DFT results

[r²SCAN+U] CuPd2O4 (Fd-3m, no. 227): average atomic basin volume of copper from Bader analysis = 13.3 Å³, average atomic basin volume of palladium from Bader analysis = 11.7 Å³, average atomic basin volume of oxygen from Bader analysis = 11.0 Å³
[r²SCAN+rVV10] LiTlBaCl4 (P21/m, no. 11): average atomic basin volume of lithium from Bader analysis = 3.3 Å³, average atomic basin volume of thallium from Bader analysis = 32.0 Å³, average atomic basin volume of barium from Bader analysis = 26.2 Å³, average atomic basin volume of chlorine from Bader analysis = 33.0 Å³